Calculated properties

Within HSE06 with spin-orbit coupling, InKSe₂ [I4/mcm] is found to have an excess of the least direct gap over the band gap by HSE06 with spin-orbit coupling of 0.00 eV and a narrowing of HSE06's band gap by spin-orbit coupling of 0.08 eV.